DFT results

NaCaBrCl2 in P21/m by r2SCAN+rVV10 -> absolute value of eQV_zz/h at the calcium nucleus 0.786 MHz, frequency of the uppermost Ca NQR line 0.164 MHz, principal component of the electric field gradient at the bromine site -2.66 ×10²¹ V/m², asymmetry parameter of the electric field gradient at Br 0.05, absolute value of eQV_zz/h at the bromine nucleus 19.9 MHz, frequency of the uppermost Br NQR line 9.93 MHz
ZnAuSr<sub>2</sub>N in No. 11 by DFT (r2SCAN) -> absolute value of eQV_zz/h at the nitrogen nucleus 1.10 MHz, frequency of the uppermost N NQR line 0.854 MHz
TaMnMg<sub>2</sub>O<sub>6</sub> in No. 1 by r2SCAN+U -> absolute value of eQV_zz/h at the tantalum nucleus 1577 MHz, frequency of the uppermost Ta NQR line 337 MHz
ZnCuF<sub>5</sub> in No. 15 by DFT (r2SCAN) -> absolute value of eQV_zz/h at the zinc nucleus 16.4 MHz, frequency of the uppermost Zn NQR line 4.77 MHz
CaIrZn in C2/m by DFT (r2SCAN) -> absolute value of eQV_zz/h at the zinc nucleus 20.4 MHz, frequency of the uppermost Zn NQR line 6.00 MHz
Sn<sub>2</sub>Al<sub>3</sub>CoSc<sub>3</sub> in No. 189 by DFT (r2SCAN) -> absolute value of eQV_zz/h at the cobalt nucleus 28.7 MHz, frequency of the uppermost Co NQR line 6.16 MHz, principal component of the electric field gradient at the aluminum site -2.49 ×10²¹ V/m², asymmetry parameter of the electric field gradient at Al 0.08, absolute value of eQV_zz/h at the aluminum nucleus 8.82 MHz, frequency of the uppermost Al NQR line 2.64 MHz
Ga<sub>2</sub>Cu<sub>2</sub>La in No. 139 by DFT (r2SCAN) -> absolute value of eQV_zz/h at the copper nucleus 6.52 MHz, frequency of the uppermost Cu NQR line 3.26 MHz, principal component of the electric field gradient at the gallium site -5.56 ×10²¹ V/m², asymmetry parameter of the electric field gradient at Ga 0.00, absolute value of eQV_zz/h at the gallium nucleus 23.0 MHz, frequency of the uppermost Ga NQR line 11.5 MHz
VMgLiO<sub>4</sub> in No. 63 by DFT (r2SCAN) -> absolute value of eQV_zz/h at the magnesium nucleus 2.24 MHz, frequency of the uppermost Mg NQR line 0.646 MHz, principal component of the electric field gradient at the vanadium site 1.41 ×10²¹ V/m², asymmetry parameter of the electric field gradient at V 0.15, absolute value of eQV_zz/h at the vanadium nucleus 1.78 MHz, frequency of the uppermost V NQR line 0.380 MHz
MgIn2Ga6 in P6/mmm by DFT (r2SCAN) -> absolute value of eQV_zz/h at the indium nucleus 26.9 MHz, frequency of the uppermost In NQR line 4.48 MHz, principal component of the electric field gradient at the gallium site 9.50 ×10²¹ V/m², asymmetry parameter of the electric field gradient at Ga 0.17, absolute value of eQV_zz/h at the gallium nucleus 39.3 MHz, frequency of the uppermost Ga NQR line 19.7 MHz
Sc2Ir3Ga in P63/mmc by DFT (r2SCAN) -> absolute value of eQV_zz/h at the gallium nucleus 33.1 MHz, frequency of the uppermost Ga NQR line 16.5 MHz
ScHfAs2 in I41/amd by DFT (r2SCAN) -> absolute value of eQV_zz/h at the hafnium nucleus 90.8 MHz, frequency of the uppermost Hf NQR line 19.5 MHz, principal component of the electric field gradient at the arsenic site -0.58 ×10²¹ V/m², asymmetry parameter of the electric field gradient at As 0.61, absolute value of eQV_zz/h at the arsenic nucleus 4.39 MHz, frequency of the uppermost As NQR line 2.33 MHz
AlNiDy<sub>3</sub>S<sub>7</sub> in No. 173 by DFT (r2SCAN) -> absolute value of eQV_zz/h at the aluminum nucleus 0.669 MHz, frequency of the uppermost Al NQR line 0.201 MHz
HgNa<sub>2</sub>SI<sub>2</sub> in No. 63 by r2SCAN+rVV10 -> absolute value of eQV_zz/h at the sulfur nucleus 27.7 MHz, frequency of the uppermost S NQR line 13.9 MHz, principal component of the electric field gradient at the iodine site -4.28 ×10²¹ V/m², asymmetry parameter of the electric field gradient at I 0.46, absolute value of eQV_zz/h at the iodine nucleus 71.3 MHz, frequency of the uppermost I NQR line 20.6 MHz
BiLaCaBaO<sub>6</sub> in No. 2 by DFT (r2SCAN) -> absolute value of eQV_zz/h at the calcium nucleus 4.42 MHz, frequency of the uppermost Ca NQR line 0.946 MHz
Au<sub>5</sub>Ge<sub>2</sub>Sb<sub>2</sub> in No. 12 by DFT (r2SCAN) -> absolute value of eQV_zz/h at the antimony nucleus 124 MHz, frequency of the uppermost Sb NQR line 35.9 MHz
ZnCaSr<sub>2</sub>Ba in No. 123 by DFT (r2SCAN) -> absolute value of eQV_zz/h at the calcium nucleus 3.28 MHz, frequency of the uppermost Ca NQR line 0.703 MHz